Computed values

r2SCAN+rVV10 run on 1T-GeI2 finished: ∂Eg/∂p = -60.1 meV/GPa, calculated band gap volume deformation potential = 1.03 eV, calculated direct band gap deformation potential ∂Eg,dir/∂ln V = 2.42 eV, hydrostatic bulk modulus = 17.2 GPa
DFT (r2SCAN) run on NaLi3Ge2 [Pnma], (100) surface, ending in Na over Li finished: average surface stress (fxx + fyy)/2 (positive in tension) = 0.0 N/m